DFT results

Fr2TlYF6 in Fm-3m; DFT-r2SCAN; m*<sub>DOS</sub> (electrons): 2.4 m₀; N<sub>C</sub> (300 K): 9.1e+19 cm^-3; energy separation between the two lowest conduction bands: 0.67 eV; m<sub>h</sub>*: 1.3 m₀; valence-band density-of-states effective mass: 3.0 m₀; effective density of states in the valence band at room temperature: 1.3e+20 cm^-3
KB<sub>5</sub>O<sub>9</sub>H<sub>2</sub> in P2<sub>1</sub>/c; DFT-r2SCAN; hole eff. mass (17° from ab-plane normal): 5.0 m₀; m<sub>h</sub>* along b: 8.4 m₀; valence-band hole effective mass at an angle of 17° to a: 13 m₀
MnSrLi<sub>2</sub>Br<sub>6</sub> in R3; r2SCAN + spin-orbit coupling; magnetization due to electron spin: 0.22 T
ZrHf<sub>3</sub>O<sub>8</sub> in Amm2, +3% biaxial strain in the (001) plane, other dimensions held; TM; strain energy E<sub>s</sub>: 35.38 meV per atom; mean in-plane stress σ<sub>∥</sub> (positive = tensile): 16.50 GPa